crystal & symmetry & functional & remark & result \\
\hline
trigonal Si16O31 & P312, #149 & r2SCAN+rVV10 & - & magnetic moment 0.00 μB/formula unit \\
cubic magnesium zinc selenide (MgZn3Se4) & P-43m, #215 & r2SCAN+rVV10 & - & total spin moment 0.00 μB/formula unit \\
cubic Mn-Al compound Mn3Al & Fm-3m, #225 & GGA-PBE & not the ground state & magnetic moment 2.86 μB/formula unit \\
orthorhombic palladium aluminum germanide (PdAlGe) & Amm2, #38 & r²SCAN & - & magnetic moment per formula unit 0.00 μB \\
trigonal Hf-Fe-Zn compound HfFeZn2 & P3m1, #156 & r²SCAN & the magnetic order is undecided & net magnetic moment per formula unit 1.43 μB \\
triclinic copper molybdenum oxide (Cu3MoO3) & P-1, #2 & r²SCAN & - & total spin moment per formula unit 0.00 μB \\
triclinic potassium magnesium plutonium oxide (K2MgPu3O12) & P-1, #2 & r2SCAN+U & - & total spin moment 2.00 μB per formula unit \\
calcite-type gallium borate & - & HSE & - & total spin moment 0.00 μB/formula unit \\
Hf2CrMn3 & R-3m & AM05 & - & net magnetic moment per formula unit 2.00 μB \\
double perovskite OsLa2LiO6 & - & r²SCAN & - & total spin moment per formula unit 0.00 μB \\
rhombohedral potassium thallium aluminum oxide (KTlAl2O4) & R3, #146 & r²SCAN & - & magnetic moment per formula unit 0.00 μB \\
tetragonal NHF6 & I-42m, #121 & r2SCAN+rVV10 & - & magnetic moment per formula unit 0.00 μB \\